Computed values

| compound | symmetry | theory | result |
|---|---|---|---|
| MgAgAlSe$_3$ | Cm, monoclinic | r²SCAN | unit cell volume (12 atoms) 302.0 Å³ |
| NbW | Pm-3m, cubic | r²SCAN | unit cell volume (Z = 1) 33.61 Å³ |